Simulation summary

Ga2La2Si3 (C2/m); r²SCAN; unit cell volume 640.9 Å³; number of atoms in the cell 28
Eu4Zn3Si5 (P-6m2); PBE+U; cell volume 276.4 Å³; number of formula units Z 1